First-principles data

Ti2MoB2 (P4/mbm, no. 127) by PET-MAD-S 1.6 (machine-learned potential) (remark: without LO-TO splitting) -> highest zone-center phonon 665 cm-1